First-principles data

Task: estimate the r2SCAN+rVV10 result for Na3Pa2PuTe6 in C2/m.
Answer: average QTAIM atomic volume of Na 10.0 Å^3, average QTAIM atomic volume of Pa 24.2 Å^3, average QTAIM atomic volume of Pu 23.9 Å^3 and average QTAIM atomic volume of Te 46.4 Å^3